NdPd2As2 [I4/mmm] | r2SCAN | real part of the dielectric constant at a wavelength of 633 nm 0.78 | imaginary dielectric function ε2(633 nm) 13
ScNiZn5 [P4/mmm] | r2SCAN | real part of the dielectric constant at a wavelength of 633 nm -7.6 | imaginary dielectric function ε2(633 nm) 17
Ba3Zn10In [Immm] | r2SCAN | real part of the dielectric constant at a wavelength of 633 nm -12 | imaginary dielectric function ε2(633 nm) 22
La4Rh7Ga6 [Im-3m] | r2SCAN | real part of the dielectric constant at a wavelength of 633 nm 1.7 | imaginary dielectric function ε2(633 nm) 15
ScCoNiAl [F-43m] | r2SCAN | real part of the dielectric constant at a wavelength of 633 nm 1.6 | imaginary dielectric function ε2(633 nm) 18
LaRh4B4 [P42/n] | r2SCAN | real part of the dielectric constant at a wavelength of 633 nm 7.7 | imaginary dielectric function ε2(633 nm) 23
Zr4W3 [P6/mmm] | r2SCAN | real part of the dielectric constant at a wavelength of 633 nm -0.98 | imaginary dielectric function ε2(633 nm) 32
Ti6Fe5Ru [Immm] | r2SCAN | real part of the dielectric constant at a wavelength of 633 nm 22 | imaginary dielectric function ε2(633 nm) 36
Ti8CuAg3 [P4/mmm] | r2SCAN | real part of the dielectric constant at a wavelength of 633 nm -1.4 | imaginary dielectric function ε2(633 nm) 29
Cu3GaTe4 [R3m] | r2SCAN+rVV10 | real part of the dielectric constant at a wavelength of 633 nm 0.75 | imaginary dielectric function ε2(633 nm) 4.1
Mg6InGa6 [Immm] | r2SCAN | real part of the dielectric constant at a wavelength of 633 nm -32 | imaginary dielectric function ε2(633 nm) 15
NiCu3 [P63/mmc] | r2SCAN | real part of the dielectric constant at a wavelength of 633 nm -9.6 | imaginary dielectric function ε2(633 nm) 20